Computed values

With r2SCAN+U, we obtain for rhombohedral LaMoO3 in R-3 a bulk modulus of 136 GPa.